## CoMg2F6 [R3], at 300 K
r2SCAN+U results
median phonon mean free path for heat conduction: 32 nm
median heat-carrier speed: 3.0 km s⁻¹
κ-weighted median phonon relaxation time: 9.1 ps

## WGd3O6Cl3 [P6_3/m], at 600 K
r²SCAN results
median phonon mean free path for heat conduction: 8.3 nm
median heat-carrier speed: 2.5 km s⁻¹
κ-weighted median phonon relaxation time: 3.3 ps

## CrSr2O3Br [P4/nmm], at 600 K
r2SCAN+U+rVV10 results
median phonon mean free path for heat conduction: 15 nm
median heat-carrier speed: 2.7 km s⁻¹
κ-weighted median phonon relaxation time: 5.2 ps

## MnCO3 [P2/c], at 600 K
r2SCAN+U results
median phonon mean free path for heat conduction: 5.0 nm
median heat-carrier speed: 3.1 km s⁻¹
κ-weighted median phonon relaxation time: 1.4 ps

## 6H hexagonal perovskite MoCr2Ba3O9, at 300 K
r2SCAN+U results
median phonon mean free path for heat conduction: 65 nm
median heat-carrier speed: 3.2 km s⁻¹
κ-weighted median phonon relaxation time: 16 ps

## alpha-Nb2C [Pnma], at 600 K
r²SCAN results
median phonon mean free path for heat conduction: 67 nm
median heat-carrier speed: 2.6 km s⁻¹
κ-weighted median phonon relaxation time: 25 ps

## rosiaite (PbSb2O6), at 600 K
r²SCAN results
median phonon mean free path for heat conduction: 4.3 nm
median heat-carrier speed: 2.2 km s⁻¹
κ-weighted median phonon relaxation time: 1.6 ps

## PrBi2O4Cl [P4/mmm], at 300 K
r²SCAN results
median phonon mean free path for heat conduction: 23 nm
median heat-carrier speed: 2.2 km s⁻¹
κ-weighted median phonon relaxation time: 11 ps

## double perovskite MoNiBa2O6, at 600 K
r2SCAN+U results
median phonon mean free path for heat conduction: 13 nm
median heat-carrier speed: 3.0 km s⁻¹
κ-weighted median phonon relaxation time: 4.6 ps

## double perovskite TiCoLa2O6, at 300 K
r2SCAN+U results
median phonon mean free path for heat conduction: 44 nm
median heat-carrier speed: 3.0 km s⁻¹
κ-weighted median phonon relaxation time: 14 ps

## TaZn2N3 [Cmc2_1], at 600 K
r²SCAN results
median phonon mean free path for heat conduction: 55 nm
median heat-carrier speed: 2.6 km s⁻¹
κ-weighted median phonon relaxation time: 18 ps

## WMoSe2S2 [P3m1], at 300 K
r2SCAN+rVV10 results
median phonon mean free path for heat conduction: 180 nm
median heat-carrier speed: 2.9 km s⁻¹
κ-weighted median phonon relaxation time: 45 ps